r2SCAN gives Ti₂MoAl intermetallic [#123] a reflectivity for light of wavelength 450 nm of 54 %, a reflectivity for light of wavelength 550 nm of 55 %, a reflectivity for light of wavelength 633 nm of 55 % and a reflectivity for light of wavelength 650 nm of 54 %.
r2SCAN gives ScZr₃Ni₂ intermetallic [#26] a reflectivity for light of wavelength 450 nm of 49 %, a reflectivity for light of wavelength 550 nm of 52 %, a reflectivity for light of wavelength 633 nm of 56 % and a reflectivity for light of wavelength 650 nm of 56 %.
r2SCAN predicts that γ-pentaniobium trisilicide has a reflectivity for light of wavelength 450 nm of 49 %, a reflectivity for light of wavelength 550 nm of 56 %, a reflectivity for light of wavelength 633 nm of 57 % and a reflectivity for light of wavelength 650 nm of 56 %.
r2SCAN predicts that Y₂Pd₄Ga₃Sn intermetallic [#115] has a reflectivity for light of wavelength 450 nm of 44 %, a reflectivity for light of wavelength 550 nm of 55 %, a reflectivity for light of wavelength 633 nm of 62 % and a reflectivity for light of wavelength 650 nm of 62 %.
r2SCAN gives Fe₂B₇ (iron boride) [#55] a reflectivity for light of wavelength 450 nm of 43 %, a reflectivity for light of wavelength 550 nm of 47 %, a reflectivity for light of wavelength 633 nm of 48 % and a reflectivity for light of wavelength 650 nm of 47 %.
r2SCAN predicts that CaIr intermetallic [#194] has a reflectivity for light of wavelength 450 nm of 44 %, a reflectivity for light of wavelength 550 nm of 42 %, a reflectivity for light of wavelength 633 nm of 37 % and a reflectivity for light of wavelength 650 nm of 36 %.
r2SCAN gives Heusler Cu2HfAl [Fm-3m] a reflectivity for light of wavelength 450 nm of 35 %, a reflectivity for light of wavelength 550 nm of 49 %, a reflectivity for light of wavelength 633 nm of 54 % and a reflectivity for light of wavelength 650 nm of 54 %.
r2SCAN predicts that NdCr₂Si₂ (neodymium chromium silicide) [#139] has a reflectivity for light of wavelength 450 nm of 45 %, a reflectivity for light of wavelength 550 nm of 51 %, a reflectivity for light of wavelength 633 nm of 51 % and a reflectivity for light of wavelength 650 nm of 49 %.
r2SCAN predicts that Y4ZrN5 [I4/m] has a reflectivity for light of wavelength 450 nm of 25 %, a reflectivity for light of wavelength 550 nm of 16 %, a reflectivity for light of wavelength 633 nm of 7 % and a reflectivity for light of wavelength 650 nm of 6 %.
r2SCAN predicts that Co₂RhGa₃ intermetallic [#123] has a reflectivity for light of wavelength 450 nm of 41 %, a reflectivity for light of wavelength 550 nm of 49 %, a reflectivity for light of wavelength 633 nm of 51 % and a reflectivity for light of wavelength 650 nm of 51 %.
r2SCAN predicts that MgAu₈In₂ intermetallic [#12] has a reflectivity for light of wavelength 450 nm of 68 %, a reflectivity for light of wavelength 550 nm of 75 %, a reflectivity for light of wavelength 633 nm of 78 % and a reflectivity for light of wavelength 650 nm of 78 %.
r2SCAN gives ScPd6Ge [Amm2] a reflectivity for light of wavelength 450 nm of 53 %, a reflectivity for light of wavelength 550 nm of 58 %, a reflectivity for light of wavelength 633 nm of 59 % and a reflectivity for light of wavelength 650 nm of 59 %.